| Formula | Symmetry | Theory | Result |
|---|---|---|---|
| KFe4Si3O12 | #1 | r2SCAN+U | volume of the unit cell 250.6 Å³; number of formula units Z 1 |
| TaNbFe | #74 | MACE-MPA-0 (machine-learned potential) | volume of the unit cell 191.6 Å³; number of atoms in the cell 12 |
| Y3Zn2Ga | #123 | DFT (r2SCAN) | volume of the unit cell 136.1 Å³; number of atoms in the cell 6; volume per atom 22.69 Å³ |
| BaRu2S4O2 | #5 | SCAN+rVV10 | volume of the unit cell 360.3 Å³; number of atoms in the cell 18 |
| PbSn2Te3 | #164 | DFT (r2SCAN) | volume of the unit cell 199.1 Å³; number of atoms in the cell 6 |
| Sr3CaN2F2 | #166 | SevenNet-0 (machine-learned potential) | volume of the unit cell (hexagonal axes) 894.2 Å³; number of formula units Z 6; volume per atom 18.63 Å³ |
| B1 rubidium iodide | - | DFT (r2SCAN) | volume of the unit cell (8 atoms) 405.8 Å³ |
| Mn6SiO8 | #82 | r2SCAN+U | volume of the unit cell 391.2 Å³; number of atoms in the cell 30; volume per atom 13.04 Å³ |
| Sc2InTe | #194 | DFT (r2SCAN) | volume of the unit cell 204.3 Å³; number of formula units Z 2; volume per atom 25.54 Å³ |
| Pb2CdSnTe4 | #139 | DFT-PBEsol | volume of the unit cell (32 atoms) 1000 Å³ |
| Pt (platinum) | #225 | revPBE+D3 | volume of the unit cell (4 atoms) 59.60 Å³ |
| Mn2GaBi3 | #115 | hybrid DFT (HSE06) | volume of the unit cell 146.6 Å³; number of formula units Z 1 |
| tetragonal pentamolybdenum trisilicide | - | PET-OMat-S (machine-learned potential) | volume of the unit cell (Z = 4) 460.7 Å³; volume per atom 14.40 Å³ |
| Cu2CdSiSe4 | #121 | optB86b-vdW+U | volume of the unit cell 363.0 Å³; number of formula units Z 2; volume per atom 22.69 Å³ |
| Sillén-type BaBiO2Br | #63 | vdW-DF3-opt2 | volume of the unit cell (Z = 4) 456.8 Å³ |
| SbSAt | #11 | DFT (LDA) | volume of the unit cell (6 atoms) 197.4 Å³; volume per atom 32.90 Å³ |
| TaW7 | #71 | hybrid DFT (HSE06) | volume of the unit cell 256.7 Å³; number of formula units Z 2 |
| SrNbAsO2 | #123 | MACE-MPA-0 (machine-learned potential) | volume of the unit cell 88.26 Å³; number of formula units Z 1 |
| V5W5Ge2C8 | #160 | DFT (r2SCAN) | volume of the unit cell (hexagonal axes) 645.6 Å³; number of atoms in the cell 60; volume per atom 10.76 Å³ |
| Sr3Te2S | #139 | r2SCAN+rVV10 | volume of the unit cell (12 atoms) 406.6 Å³ |
| Y4PdAu2Zn | #166 | MACE-MPA-0 (machine-learned potential) | volume of the unit cell (hexagonal axes, Z = 3) 552.7 Å³ |
| NaTeF5 | Cm | DFT (r2SCAN) | volume of the unit cell 214.3 Å³; number of atoms in the cell 14 |
| Sr2ZrPbO6 | #87 | DFT (r2SCAN) | volume of the unit cell (Z = 2) 285.8 Å³; volume per atom 14.29 Å³ |
| RbCdCl3 | P63/mmc | r2SCAN+SOC | volume of the unit cell (Z = 2) 291.4 Å³ |